DFT results

According to PBEsol, face-centered cubic Ir has a conventional cell volume (4 atoms) of 56.38 Å³. According to SevenNet-l3i5 (machine-learned potential), AgPb [Pm-3m] has a unit cell volume of 50.08 Å³, a number of formula units Z of 1 and a volume per atom of 25.04 Å³. At the PBE level, Ga3LuO6 [Cm] shows a volume of the conventional unit cell of 254.7 Å³, a number of formula units Z of 2 and a volume per atom of 12.73 Å³. At the HSE06 level, CoIr2Mo [Amm2] (remark: doubtful) shows a unit-cell volume (Z = 4) of 219.2 Å³. At the PBEsol level, Co2GeO7W [Cm] shows a volume of the unit cell of 272.7 Å³ and a number of formula units Z of 2. At the r2SCAN+rVV10 level, Ag4Bi4O4S5 [I4/mmm] shows a unit cell volume (Z = 2) of 616.4 Å³. According to SevenNet-0 (machine-learned potential), F6RhZn [P3] has a cell volume (Z = 3) of 322.0 Å³ and a volume per atom of 13.41 Å³. At the r2SCAN level, As3Ge2Hg2P [C2] shows a unit cell volume (32 atoms) of 789.0 Å³.